{"formula": "ordered CuMgHg1.5Cd0.5GaTe5", "sg": "C2, no. 5", "xc": "r²SCAN+rVV10", "r2SCAN phonon thermal conductivity in the a direction at 300 K from Boltzmann transport theory [W/mK]": 1.23, "κ_ph(300 K) parallel to b from the Peierls–Boltzmann equation at the r²SCAN level [W/mK]": 0.64, "lattice contribution to the c-axis thermal conductivity at 300 K from Boltzmann transport theory at the r2SCAN level [W/mK]": 1.23, "phonon mean free path at which the normalized cumulative κ_L reaches 0.5 (BTE with r2SCAN, T = 300 K) [nm]": 24.0, "κ_L (avg., isotopically pure, 300 K, r2SCAN-BTE) [W/mK]": 1.04, "four-phonon contribution to the total scattering rate of heat-carrying phonons at 300 K (dispersion-corrected r2SCAN) [%]": 25}
{"formula": "Ca3IrO6", "sg": "R-3, no. 148", "xc": "r²SCAN", "remark": "without scattering by spins", "r2SCAN phonon thermal conductivity in the a direction at 300 K from Boltzmann transport theory [W/mK]": 7.72, "κ_ph(300 K) parallel to b from the Peierls–Boltzmann equation at the r²SCAN level [W/mK]": 7.72, "lattice contribution to the c-axis thermal conductivity at 300 K from Boltzmann transport theory at the r2SCAN level [W/mK]": 7.08, "κ_L (avg., isotopically pure, 300 K, r2SCAN-BTE) [W/mK]": 7.53, "lattice thermal conductivity along the most conductive direction at 300 K (BTE, r2SCAN) [W/mK]": 7.72}